DFT (r2SCAN) run on Ga6Cu6Ca in Immm, no. 71 finished: DOS at the Fermi level = 0.29 per eV per atom
r²SCAN+U run on Np2NaF8 in C2/m, no. 12 finished: DOS at the Fermi level = 0.79 per eV per atom